Computed values

[r2SCAN with HSE06 band edges] tin(IV) sulfite [P2₁/c, #14], Li at an interstitial site, at the chemical potential limit most favorable to the defect: E_form at the VBM (q = +1) = -0.98 eV
[r2SCAN+rVV10] PtS(101) (P4₂/mmc) with a Pb(100) (Fm3̄m) overlayer (remark: this method failed a lab check: work of separation): ideal work of separation = 1.45 J m-2
[r2SCAN+SOC] MgInGaF₆ [P312, #149], holes: thermopower at 900 K for a doping level of 1e+18 cm⁻³ = 772 μV K⁻¹, thermopower at 900 K for a doping level of 1e+19 cm⁻³ = 574 μV K⁻¹, thermopower at 900 K for a doping level of 1e+20 cm⁻³ = 377 μV K⁻¹, thermopower at 900 K for a doping level of 1e+21 cm⁻³ = 188 μV K⁻¹
[HSE06+SOC] Mg3(AsO4)2 [P21/c], electrons: thermopower at 600 K for a doping level of 1e+18 cm⁻³ = -482 μV K⁻¹, thermopower at 600 K for a doping level of 1e+19 cm⁻³ = -286 μV K⁻¹, thermopower at 600 K for a doping level of 1e+20 cm⁻³ = -115 μV K⁻¹
[r2SCAN+SOC] CaMgSi [Pnma], holes (remark: The undoped crystal's own electrons and holes change the coefficient by 10 μV/K or more up to 10¹⁸ per cm³ at 300 K, up to 10¹⁹ at 600 K and up to 10²⁰ at 900 K, and the second set's often at heavier doping and lower temperature too. Those values, of which some even have their sign reversed, hang on the gap, and on giving electrons and holes the same relaxation time. r2SCAN usually makes a gap too narrow. HSE06 gives these bands a gap of 0.29 eV): thermopower at room temperature for a doping level of 1e+18 cm⁻³ = 182 μV K⁻¹, thermopower at room temperature for a doping level of 1e+19 cm⁻³ = 190 μV K⁻¹, thermopower at room temperature for a doping level of 1e+20 cm⁻³ = 84 μV K⁻¹, thermopower at room temperature for a doping level of 1e+21 cm⁻³ = 37 μV K⁻¹
[HSE06] 4H-silicon carbide, defect pair of a Sc substitutional on Si and a Si antisite on the C site (remark: Sc_Si–Si_C(+4) may not be converged): total magnetization for charge state q = +4 = 1 μB
[r2SCAN+U] K₂Np(PO₄)₂ [P3̄, #147]: ΔE_hull = 0.0 meV atom⁻¹, crystallographic density Dx = 3.82 g/cm³
[r2SCAN+SOC] Cu₃VSe₂S₂ [Cmm2, #35] (remark: The undoped crystal's own electrons and holes change the coefficient by 10 μV/K or more up to 10¹⁸ per cm³ at 900 K, and the second set's often at heavier doping and lower temperature too. Those values hang on the gap, and on giving electrons and holes the same relaxation time. r2SCAN usually makes a gap too narrow. HSE06 gives these bands a gap of 1.77 eV): S_undoped(600 K) = 557 μV K⁻¹, S_undoped(900 K) = 452 μV K⁻¹